First-principles data

BaY2Se4 (C2/m)
functional: HSEsol
unit cell volume: 445.2 Å³
number of atoms in the cell: 14